Compound & Space group & Case & Method & Remark & Result & measured \\
\hline
W$_{3}$NbC$_{4}$ & Amm2, orthorhombic & - & r2SCAN meta-GGA & - & volumetric mass density 13.46 g/cm3; ⟨d$_{NN}$⟩ 2.187 Å; length of lattice vector a 2.940 Å; b 5.694 Å; c lattice constant 10.21 Å; average distance from the Nb site to its 6 nearest neighbors 2.255 Å & - \\
Sc$_{4}$AgInGa$_{2}$ & R$\bar{3}$m, rhombohedral & - & r2SCAN meta-GGA & - & density of states at the Fermi level 0.72 per eV per atom & - \\
PdAl$_{4}$Si & I4$_{1}$/amd, tetragonal & - & r2SCAN meta-GGA & - & Al quadrupolar coupling constant C$_{Q}$ (absolute value) 8.52 MHz; highest-frequency Al NQR line 2.39 MHz; V$_{zz}$ at the Si nucleus 0.29 ×10²¹ V/m²; η$_{Q}$(Si) 0.00 & - \\
NaUIBr$_{4}$ & C2/m, monoclinic & - & r²SCAN+U & - & electron DOS mass m$_{de}$ 16 m₀; N$_{c}$ at 300 K 1.7e+21 cm⁻³; gap to the next-higher conduction band in the same spin channel 0.00 eV; hole effective mass 37 m₀; valence band DOS mass 12 m₀; effective valence band density of states (300 K) 1e+21 cm⁻³ & - \\
Mg$_{5}$Pd$_{4}$Ga & P4/mmm, tetragonal & - & r2SCAN meta-GGA & - & reflectance at 450 nm 60 %; reflectance at 550 nm 72 %; reflectance at 633 nm 75 %; reflectance at 650 nm 76 % & - \\
CaV$_{2}$O$_{6}$ & C2/m, monoclinic & - & HSE06 hybrid DFT & - & calculated energy gap 4.5 eV & - \\
Pt2GeSi & Fm-3m & - & DFT (PBEsol) & - & ΔH$_{f}$ -0.2 eV/atom & - \\
brookite TiO2 & Pbca & +0.75% uniaxial strain along [100] & GFN1-xTB (tight binding) & doubtful & conduction-band effective mass 2.82 m₀ & unstrained TiO2 (anatase, I41/amd): electron mass = 1 m_e (approximate) \\
LuFe$_{4}$B & P6/mmm, hexagonal & - & r²SCAN+DMFT at 600 K with a fixed double counting, paramagnetic & - & charge gap of the paramagnetic DMFT solution 0.0 eV; maximum root-mean-square z component of the instantaneous local moment in DMFT 2.20 μ_B; largest long-lived local moment along one axis in paramagnetic DMFT 1.46 μ_B & - \\
Ba3Mn2S6 & I4/mmm & at 300 K & r²SCAN+rVV10 & metallic, and in good metals electrons carry most of the heat; the lattice part leaves out scattering by electrons, so may be too high & lattice thermal conductivity (κ$_{l}$) along [100] 2.3 W/mK; κ$_{L}$,b 2.3 W/mK; κ$_{L}$,c 1.3 W/mK & - \\
ZrNiIn$_{2}$ & Cmcm, orthorhombic & - & r2SCAN meta-GGA & - & reflectance at 450 nm 46 %; reflectance at 550 nm 47 %; reflectance at 633 nm 53 %; reflectance at 650 nm 52 % & - \\
CrPtPdNi & F222, orthorhombic & Mn-for-Cr substitution, 1 in every 8 substituted & DFT (PBEsol) & - & N(E) within ~0.4 eV of E$_{F}$ 1.076 states/eV per atom; spin polarization ratio near the Fermi energy -0.87 %; cell spin magnetic moment 1.432 μ_B; highest spin magnetic moment among all atomic sites 3.469 μ_B & - \\